Calculated properties

| Compound | Space group | Method | Result |
|---|---|---|---|
| orthorhombic TaMoS4 | Pmmn | PBE+D3(BJ) | unit-cell volume (12 atoms) 216.5 Å³; volume per atom 18.04 Å³ |
| NiMnSe2 | P-3m1 | DFT-r2SCAN | unit-cell volume (Z = 1) 71.28 Å³; volume per atom 17.82 Å³ |
| monoclinic MgPH | C2 | DFT-r2SCAN | unit-cell volume 208.2 Å³; number of formula units Z 4 |
| tetragonal Rb2SrCaP2 | P-4m2 | PET-OMat-S (machine-learned potential) | unit-cell volume (6 atoms) 214.0 Å³ |
| tetragonal CsK2Cu2F7 | I4/mmm | r2SCAN+U | unit-cell volume (Z = 2) 367.4 Å³ |
| Ta3In | P4/mmm | mBEEF | unit-cell volume (4 atoms) 72.98 Å³; volume per atom 18.25 Å³ |
| monoclinic BaCaAg2Sn2 | C2 | DFT-PBEsol | unit-cell volume 316.5 Å³; number of formula units Z 2 |
| ScSbF6 | C2/m | DFT-r2SCAN | unit-cell volume 284.8 Å³; number of formula units Z 2 |
| BeGeN2 | Pna21 | DFT-HSE06 | unit-cell volume 145.9 Å³; number of atoms in the cell 16 |
| CaMgSbH | P-6m2 | PET-MAD-S 1.6 (machine-learned potential) | unit-cell volume (4 atoms) 82.69 Å³ |
| orthorhombic CsCuCdS2 | Cmme | DFT (LDA) | unit-cell volume (20 atoms) 498.8 Å³; volume per atom 24.94 Å³ |
| monoclinic Sc2InGaO6 | Cm | DFT-PBEsol | unit-cell volume 251.7 Å³; number of formula units Z 2; volume per atom 12.58 Å³ |